DFT results

Fm-3m K2Pt(111) on Pnma LaGaO3(110); r2SCAN+rVV10 with HSE06 band edges; valence offset (film less substrate): 3.09 eV; conduction offset (film less substrate): -0.585 eV
monoclinic BiVO4(11-1) covered by monoclinic BiO2(001); r2SCAN+rVV10 with HSE06 band edges; valence offset (film less substrate): -1.32 eV; conduction offset (film less substrate): -2.15 eV
tetragonal CuGaSe2(110) covered by tetragonal MgSiAs2(110); r2SCAN+rVV10 with dielectric-dependent hybrid r2SCAN band edges (remark: this method missed its lab check); valence offset (film less substrate): -0.34 eV; conduction offset (film less substrate): 0.31 eV
orthorhombic InS(010) covered by cubic ZnSe(110); r2SCAN+rVV10 with HSE06 band edges; valence offset (film less substrate): -0.189 eV; conduction offset (film less substrate): 0.265 eV
cubic BP(111)B covered by trigonal SrMg2N2(0001), fit 2; r2SCAN+rVV10 with HSE06 band edges; valence offset (film less substrate): -1.72 eV; conduction offset (film less substrate): -0.723 eV
cubic Li2Se(110) covered by cubic GaSb(110), fit 2; r2SCAN+rVV10 with HSE06 band edges; valence offset (film less substrate): 2.46 eV; conduction offset (film less substrate): -0.601 eV
R-3 CaPdF6(11-20) on Pm-3m BaSnO3(100); r2SCAN+rVV10 with HSE06 band edges; valence offset (film less substrate): -2.34 eV; conduction offset (film less substrate): -0.490 eV
cubic AlAs(100) covered by monoclinic HfSe3(101); r2SCAN+rVV10 with HSE06 band edges; valence offset (film less substrate): 0.58 eV; conduction offset (film less substrate): -0.58 eV
cubic CsF(100) covered by cubic InAs(100); r2SCAN+rVV10 with HSE06 band edges; valence offset (film less substrate): 4.61 eV; conduction offset (film less substrate): -2.44 eV
P-3m1 MgO2H2(0001) on P-3m1 TiS2(0001); r2SCAN+rVV10 with HSE06 band edges; valence offset (film less substrate): -0.77 eV; conduction offset (film less substrate): 5.16 eV
Pbca HfO2(010) on R-3m GeSb2Te4(0001); r2SCAN+rVV10 with HSE06 band edges; valence offset (film less substrate): -3.51 eV
chalcopyrite CuAlTe2(110) covered by tetragonal SnF4(001); r2SCAN+rVV10 with HSE06 band edges; valence offset (film less substrate): -4.76 eV; conduction offset (film less substrate): -1.33 eV
orthorhombic BaTiO3(100) covered by rock-salt LiF(100); r2SCAN+rVV10 with HSE06 band edges; valence offset (film less substrate): -2.53 eV; conduction offset (film less substrate): 5.81 eV
P-4m2 CdZnTe2(100) [zincblende (110)] on I-42d AgAlTe2(110), fit 4; r2SCAN+rVV10 with dielectric-dependent hybrid r2SCAN band edges (remark: this method missed its lab check); valence offset (film less substrate): 0.08 eV; conduction offset (film less substrate): -0.39 eV
orthorhombic LaGaO3(100) covered by half-Heusler YPtSb(110); r2SCAN+rVV10 with HSE06 band edges; valence offset (film less substrate): 3.78 eV; conduction offset (film less substrate): -1.08 eV
cubic AlSb(110) covered by chalcopyrite AgAlTe2(110); HSE06 (remark: not checked against measurements); valence offset (film less substrate): -0.51 eV; conduction offset (film less substrate): -0.11 eV
cubic GaN(110) covered by tetragonal GeO2(110), fit 2; r2SCAN+rVV10 with HSE06 band edges; valence offset (film less substrate): -2.26 eV; conduction offset (film less substrate): -1.51 eV
monoclinic LaNbO4(22-1) covered by tetragonal AgAlS2(101); r2SCAN+rVV10 with HSE06 band edges; valence offset (film less substrate): 2.08 eV; conduction offset (film less substrate): 0.0147 eV
cubic InAs(110) covered by cubic Y2O3(110); r2SCAN+rVV10 with HSE06 band edges; valence offset (film less substrate): -2.27 eV; conduction offset (film less substrate): 3.12 eV
tetragonal CdSiAs2(110) covered by tetragonal AgInS2(110), fit 3; HSE06 (remark: this method missed its lab check); valence offset (film less substrate): -0.81 eV; conduction offset (film less substrate): -0.81 eV
β-NaN3(01-12) covered by cubic NaCl(100); r2SCAN+rVV10 with HSE06 band edges; valence offset (film less substrate): -1.18 eV; conduction offset (film less substrate): 0.265 eV
L-Mg2NF(001) covered by rhombohedral CuAlO2(01-12); r2SCAN+rVV10 with HSE06 band edges; valence offset (film less substrate): 0.17 eV; conduction offset (film less substrate): 0.00 eV
P42/mnm MgF2(101) on I41/a BaMoO4(101); r2SCAN+rVV10 with HSE06 band edges; valence offset (film less substrate): -1.59 eV; conduction offset (film less substrate): 2.52 eV
cubic SrTiO3(110) covered by orthorhombic LaGaO3(100); r2SCAN+rVV10 with dielectric-dependent hybrid r2SCAN band edges (remark: this method missed its lab check); valence offset (film less substrate): -0.48 eV; conduction offset (film less substrate): 2.25 eV
chalcopyrite MgGeAs2(001) covered by chalcopyrite MgGeP2(001), fit 4; r2SCAN+rVV10 with dielectric-dependent hybrid r2SCAN band edges (remark: not checked against measurements); valence offset (film less substrate): -0.53 eV; conduction offset (film less substrate): 0.05 eV
α-BaCu2S2(100) covered by cubic SiC2N4(110); r2SCAN+rVV10 with HSE06 band edges; valence offset (film less substrate): -2.00 eV; conduction offset (film less substrate): 1.53 eV
hexagonal MoSe2(0001) covered by cubic BeS(110), fit 2; r2SCAN+rVV10 with HSE06 band edges; valence offset (film less substrate): -1.69 eV; conduction offset (film less substrate): 0.987 eV
cubic ZnGa2O4(110) covered by tetragonal InGaAs2(112) [zincblende (110)]; r2SCAN+rVV10 with HSE06 band edges; valence offset (film less substrate): 3.13 eV; conduction offset (film less substrate): -0.725 eV
tetragonal CuAlS2(110) covered by cubic RbHgF3(110); r2SCAN+rVV10 with HSE06 band edges; valence offset (film less substrate): -1.28 eV; conduction offset (film less substrate): -2.19 eV
cubic CuCl(110) covered by cubic SiGe(110); r2SCAN+rVV10 with HSE06 band edges (remark: this method missed its lab check); valence offset (film less substrate): 1.22 eV; conduction offset (film less substrate): -0.14 eV
tetragonal ZnP2(001) covered by tetragonal CaMoO4(001); r2SCAN+rVV10 with HSE06 band edges; valence offset (film less substrate): -3.68 eV; conduction offset (film less substrate): -0.98 eV
chalcopyrite CuAlTe2(110) covered by chalcopyrite ZnSnSb2(110), fit 3; r2SCAN+rVV10 (remark: this method missed its lab check); valence offset (film less substrate): 0.42 eV; conduction offset (film less substrate): -1.08 eV